DFT results

- HfPtTe4 (P2/m): rev-vdW-DF2 unit cell volume (Z = 1) 170.0 Å³
- orthorhombic MgSiN2 (Pna21): MACE-MPA-0 (machine-learned potential) unit cell volume (16 atoms) 173.8 Å³
- CdZnSn2O6 (R3): SevenNet-l3i5 (machine-learned potential) unit cell volume (hexagonal axes) 381.9 Å³, number of formula units Z 3
- Co3Ni (R-3m): GGA-PBEsol unit cell volume (hexagonal axes, Z = 3) 124.7 Å³
- SrNi2GeP (P4/nmm): r²SCAN unit cell volume 169.3 Å³, number of formula units Z 2
- monoclinic hafnium dioxide (P21/c): SevenNet-0 (machine-learned potential) unit cell volume 139.6 Å³, number of atoms in the cell 12
- PbBeZn2S4 (P3m1): r2SCAN+D3(BJ) unit cell volume 165.9 Å³, number of atoms in the cell 8
- FePt2Pd (Pmmm): HISS unit cell volume 58.20 Å³, number of atoms in the cell 4
- LuOH (R-3m): r²SCAN unit cell volume (hexagonal axes, 18 atoms) 209.9 Å³, volume per atom 11.66 Å³
- Ga3Al2PAs4 (Cm): r²SCAN unit cell volume 445.8 Å³, number of atoms in the cell 20, volume per atom 22.29 Å³
- ZrSe (P63mc): rev-vdW-DF2 unit cell volume (Z = 2) 94.31 Å³
- La8AsP3Se4 (C2): GGA-PBEsol unit cell volume 871.1 Å³, number of atoms in the cell 32
- GeSiO4 (R-3m): MACE-MPA-0 (machine-learned potential) unit cell volume (hexagonal axes) 690.2 Å³, number of formula units Z 6
- MgHfAgZn (F-43m): LDA unit cell volume (Z = 4) 271.1 Å³, volume per atom 16.95 Å³
- Tl4O(CO3) (P21): r²SCAN unit cell volume 380.9 Å³, number of formula units Z 2
- CsTi2V3O12 (R-3c): r2SCAN+U unit cell volume (hexagonal axes, 108 atoms) 1662 Å³
- PtGe4Se3Te2 (R3m): PET-OMAD-S (machine-learned potential) unit cell volume (hexagonal axes, Z = 3) 658.4 Å³
- Hf2Te2SeS7 (P1): r2SCAN+D3(BJ) unit cell volume (12 atoms) 288.4 Å³
- Ca2EuRuO6 (Pc): r²SCAN unit cell volume (Z = 2) 257.4 Å³
- niobium(IV) selenide (NbSe2) (P42/mnm): PET-OMAD-S (machine-learned potential) unit cell volume (Z = 2) 134.9 Å³
- Co3AgCu4 (P2/m): EAM (force field) unit cell volume 99.21 Å³, number of formula units Z 1
- C6H8MnN2O4S (Cmcm): r2SCAN+rVV10 unit cell volume (88 atoms) 791.1 Å³
- chrysoberyl (beryllium aluminium oxide): r2SCAN+rVV10 unit cell volume (28 atoms) 226.5 Å³, volume per atom 8.090 Å³
- germanium(II) selenide (GeSe) (I4/mmm): r2SCAN+rVV10 unit cell volume 190.9 Å³, number of formula units Z 4, volume per atom 23.86 Å³